Simulation summary

Within r²SCAN, CsF₃Sn (space group R3m) is found to have a magnetic moment of 0.00 μB per formula unit. Bi₂Se₅Si (space group Cmc2₁) was studied in r2SCAN+rVV10, where its total spin moment per formula unit equals 0.00 μB.